First-principles data

Calculations on C2H8NNaO6P2 (P-1) with HSE06 hybrid DFT yield a theoretical layer band gap of 6.21 eV.
With r2SCAN+rVV10, we obtain for AgIrBr4 (C2/m) a theoretical layer band gap of 0.86 eV, a theoretical layer least direct gap of 1.41 eV and a theoretical layer band gap with spin-orbit coupling of 0.91 eV.
Calculations on Ba2Sc2Si2O (I4/mmm) with HSE06 hybrid DFT yield a theoretical layer band gap of 0.00 eV.
With HSE06 hybrid DFT, we obtain for NaUBr4 (C2/m) a theoretical layer band gap of 2.23 eV.